DFT results

crystal, space group, case, functional, result
V₃CaO₈, #12, -, "harmonic phonons (r2SCAN+U, with PBEsol+U's Born charges)", "lowest optical phonon at Γ (negative if imaginary) by r2SCAN+U 88 cm⁻¹; highest phonon at Γ without the LO shift by r2SCAN+U 975 cm⁻¹; lowest phonon among the waves that double the cell (negative if imaginary) by r2SCAN+U -32 cm⁻¹; most imaginary phonon (negative, or 0 if there is none) by r2SCAN+U -32 cm⁻¹; top of the phonon spectrum by r2SCAN+U 1009 cm⁻¹"
RhNi₂Sb, #12, -, r2SCAN, "electrons per atom (filled shells, Sb 5p) 3.4; band centre from the Fermi level (filled shells, Sb 5p) -5.25 eV"
calciotantite (Ta₄CaO₁₁), -, valence-band holes, r2SCAN + spin-orbit coupling, highest power factor over relaxation time (300 K) 7.4 ×10¹⁰ W/(m K² s); highest power factor over relaxation time (900 K) 20 ×10¹⁰ W/(m K² s)
PtCoBiO₆, #163, -, r2SCAN+U, wavelength (dip in reflectance) 600 nm; reflectance (dip in reflectance) 14 %
SnInCu₂Ni₂, #107, -, r2SCAN, lowest optical phonon at the zone centre (negative if imaginary) 90.73 cm⁻¹
Pt₂Rh₅Cr, #139, -, r2SCAN, "electrons per atom (filled shells, Cr 3d) 4.8; band centre from the Fermi level (filled shells, Cr 3d) -2.37 eV; electrons per atom (filled shells, Rh 4d) 8.2; band centre from the Fermi level (filled shells, Rh 4d) -3.00 eV; electrons per atom (filled shells, Pt 5d) 8.9; band centre from the Fermi level (filled shells, Pt 5d) -3.71 eV"
Th₃CeCa₄As₈, #166, -, r2SCAN+rVV10, mean Bader charge (Ca) 1.45 e; mean Bader charge (Ce) 1.68 e; mean Bader charge (Th) 2.01 e; mean Bader charge (As) -1.69 e
Tl₂Pd, #140, "cadmium replacing palladium, 1 of 8 replaced", LDA, density of states within about 0.4 eV of the Fermi level 0.441 states/eV per atom